Simulation summary

r2SCANh run on Na3MnO4 (space group Pmn21) finished: band gap by r2SCANh = 3.00 eV, excess of the least direct gap over the band gap by r2SCANh = 0.04 eV